r2SCAN predicts that ZrIn intermetallic (P4/mmm) has a unit cell volume of 43.88 Å³, a number of formula units Z of 1 and a volume per atom of 21.94 Å³.

PBEsol predicts that ZrPd2Ga intermetallic (Fm-3m) has a unit cell volume of 258.6 Å³ and a number of atoms in the cell of 16.

SevenNet-l3i5 (machine-learned potential) predicts that Sc4Pd3AuAg4 intermetallic (Imm2) has a unit cell volume of 441.1 Å³ and a number of formula units Z of 2.

TPSS gives B2AlP2As (P3m1) a unit cell volume of 91.86 Å³, a number of formula units Z of 1 and a volume per atom of 15.31 Å³.